{"compound": "Cu2LaSi", "space_group": "R-3m, No. 166", "method": "r²SCAN", "reflectance (450 nm) [%]": 43, "reflectance (550 nm) [%]": 53, "reflectance (633 nm) [%]": 51, "reflectance (650 nm) [%]": 50}
{"compound": "CoRhSb2Ti2", "space_group": "Pm, No. 6", "method": "r²SCAN", "volume [Å³/atom]": 18}
{"compound": "CuFeNi6", "space_group": "P4/mmm, No. 123", "method": "r²SCAN", "bulk modulus [GPa]": 209}
{"compound": "hexagonal C(0001)/BeAl2O4(010) stack", "method": "r²SCAN+rVV10", "remark": "this method failed a lab check: work of separation", "work of separation [J/m²]": 0.329}
{"compound": "Ca2Sb2Sr", "space_group": "P-3m1, No. 164", "method": "r²SCAN+rVV10", "rms displacement along one axis at 298 K (Sr) [Å]": 0.118, "rms displacement along one axis at 298 K (Ca) [Å]": 0.117, "rms displacement along one axis at 298 K (Sb) [Å]": 0.109}
{"compound": "FeB-type HfSi", "space_group": "Pnma, No. 62", "system": "+1.5% biaxial strain in the (100) plane, other dimensions held", "method": "HSE12s", "calculated band gap [eV]": 0.0}
{"compound": "Ba2HO3Sc", "space_group": "I4mm, No. 107", "method": "r²SCAN", "elastic constant (C11) [GPa]": 162, "elastic constant (C12) [GPa]": 57.1, "elastic constant (C13) [GPa]": 46.2, "elastic constant (C33) [GPa]": 117, "elastic constant (C44) [GPa]": 31.4, "elastic constant (C66) [GPa]": 67.6}
{"compound": "HfRuIrIn", "space_group": "F-43m", "method": "r²SCAN", "shear modulus [GPa]": 112, "Young's modulus [GPa]": 285, "Poisson ratio": 0.28, "density [g/cm³]": 14.6, "hydrostatic bulk modulus [GPa]": 215, "universal anisotropy index": 0.09}
{"compound": "Sr5SeS4", "space_group": "C2/m", "system": "self-trapped electron", "method": "r²SCAN+rVV10", "remark": "no self-trapped carrier was found", "trapping energy [eV]": 0.00}
{"compound": "CoY2Zn", "space_group": "P4/mmm, No. 123", "method": "r²SCAN", "reflectance (450 nm) [%]": 41, "reflectance (550 nm) [%]": 42, "reflectance (633 nm) [%]": 46, "reflectance (650 nm) [%]": 45}
{"compound": "SeTa", "space_group": "R-3m, No. 166", "method": "Eliashberg theory (on r²SCAN's linear response, with PBEsol's spin-orbit correction)", "Sommerfeld coefficient γ in r2SCAN, with any correction for spin-orbit coupling [mJ/(mol K²)]": 1.92, "superconducting temperature by anisotropic Eliashberg theory in r2SCAN, with any correction for spin-orbit coupling [K]": 0.1, "electron-phonon coupling λ": 0.40, "superconducting temperature by isotropic Eliashberg theory in r2SCAN, with any correction for spin-orbit coupling [K]": 0.1, "London penetration depth without defects in r2SCAN, with any correction for spin-orbit coupling [nm]": 146, "coherence length without defects in r2SCAN, with any correction for spin-orbit coupling [nm]": 2483}
{"compound": "perovskite F3MgNa", "space_group": "Pnma, No. 62", "method": "HSE06+D3", "isotropic shear modulus [GPa]": 47.9, "isotropic Young's modulus [GPa]": 120, "isotropic Poisson's ratio": 0.251, "elastic constant C11 [GPa]": 153, "elastic constant C12 [GPa]": 45.2, "elastic constant C13 [GPa]": 57.2, "measured": "shear modulus 46.7 GPa (perovskite, 298 K, Voigt-Reuss-Hill average)"}
{"compound": "Zn2Sn2As3P", "space_group": "C2", "system": "(001) surface, ending in As over Zn and, on the other side, ending in Zn over As", "method": "r²SCAN+rVV10", "mean surface energy [J/m²]": 0.96, "mean tensile surface stress averaged over directions [N/m]": 1.2}
{"compound": "Mg2S2SeZn", "space_group": "Cmc2_1, No. 36", "system": "nitrogen dopant on a sulfur site", "method": "r²SCAN with HSE06 band edges", "zero phonon line (electron capture at charge 0) [eV]": 2.75, "relaxation energy (electron capture at charge 0) [eV]": 0.55, "mean phonon energy (electron capture at charge 0) [meV]": 40, "lower bound on the Huang Rhys factor (electron capture at charge 0)": 13.8, "classical barrier to nonradiative capture (electron capture at charge 0) [eV]": 2.18, "emission peak if radiative (electron capture at charge 0) [eV]": 2.20}
{"compound": "PdAg4Au4", "space_group": "I4/mmm", "method": "r²SCAN", "states at the Fermi level [per eV per atom]": 0.24}
{"compound": "Sb4Se7Sn", "space_group": "P-3m1, No. 164", "method": "HSE", "calculated least direct gap [eV]": 0.31, "calculated band gap with spin-orbit coupling [eV]": 0.20, "calculated least direct gap with spin-orbit coupling [eV]": 0.20}